With r2SCAN, we obtain for LaFeSi [P4/nmm] a thermal pressure at 300 K (a) of 2.1 MPa/K, a thermal pressure at 300 K (b) of 2.1 MPa/K and a thermal pressure at 300 K (c) of 1.8 MPa/K.

Calculations on RuTc3 [#194] with r2SCAN yield a colour CIELAB (L*) of 83, a colour CIELAB (a*) of 1, a colour CIELAB (b*) of -5 and a colour CIELAB (C*) of 5.

Calculations on a neutral gold-on-platinum antisite defect (site 2 of 3) in AuMg2Pt5 [#55] (periodic cell with 32 atoms) with r2SCAN yield a mean outward shift of the defect site's first shell of neighbours of 0.020 Å and a largest shift of a host atom of 0.035 Å.

Calculations on a fluorine dopant on a sulfur site in Ag3S4Ta [#215] (at the allowed chemical potentials that minimize its formation energy) with r2SCAN+rVV10 with HSE06 band edges yield a formation energy with Fermi level at valence band top (charge +1) of 0.89 eV, a formation energy with Fermi level at valence band top (charge 0) of 2.55 eV and a formation energy with Fermi level at valence band top (charge -1) of 4.27 eV.

With r2SCAN+rVV10, we obtain for the (01-1) surface of F5O2Pd [#1] (terminated by F over F, F and O2Pd) a work function of 8.95 eV.

Calculations on Lu2CBr2 [P-3m1] with r2SCAN+rVV10 yield a distance to the next valence band of 0.00 eV.

With r2SCAN, we obtain for GeNSr [#129] a reflectance (450 nm) of 27 %, a reflectance (550 nm) of 61 %, a reflectance (633 nm) of 64 % and a reflectance (650 nm) of 64 %.

Calculations on mobile electrons in BN3Sr3 [#123] with HSE06+SOC yield a highest power factor over relaxation time (with a coefficient of at least 100 microvolt per K, 900 K) of 13 ×10¹⁰ W/(m K² s).

Calculations on elpasolite-type F6H8InN2Na with r2SCAN+rVV10 yield a density of 3.10 g/cm³, an energy above competing phases of 0 meV/atom and a cohesive energy of 3.69 eV/atom.

Calculations on Co3La3Sb [#11] with r2SCAN yield a net magnetic moment of 0.00 μB per atom.

Calculations on the (11-20) surface of MnFe2Ni [P3m1] (6.1 Å film) with HSE06 (remark: doubtful: the cells may differ in a second way, such as a distortion that only some of them made, so their differences needn't come from the stated change) yield a work function of 3.51 eV.

With r2SCAN, we obtain for CaRh4Ga2Si [R-3m] an electrons per atom (filled shells, Rh 4d) of 8.5, a band centre from the Fermi level (filled shells, Rh 4d) of -2.61 eV, an electrons per atom (filled shells, Ga 4s) of 1.2, a band centre from the Fermi level (filled shells, Ga 4s) of -7.09 eV, an electrons per atom (filled shells, Ga 4p) of 2.2 and a band centre from the Fermi level (filled shells, Ga 4p) of -3.38 eV.

Calculations on In2Ni3Te2 [#12] ((100) plane strained biaxially by +1.5%) with PBEsol yield a density of states within about 0.2 eV of the Fermi level of 0.508 states/eV per atom, an energy relative to the unstrained cell of 3.002 meV/atom and a mean in-plane stress, positive in tension of 1.700 GPa.

Calculations on As2Ge3P [#12] with r2SCAN+rVV10 yield a formation energy of -0.04 eV per atom.

With r2SCAN, we obtain for CeS3Yb [#63] a largest spin moment within a sphere of 0.70 μB.

With r2SCAN, we obtain for ordered Sr4.5Ca0.5Si3 [#87] (remark: metallic, and in good metals electrons carry most of the heat) a bulk over shear modulus of 1.41, a longitudinal sound speed of 4.57 km/s, a transverse sound speed of 2.76 km/s, a mean sound speed of 3.05 km/s, a Debye temperature of 286 K and a minimum lattice thermal conductivity of 0.56 W/(m K).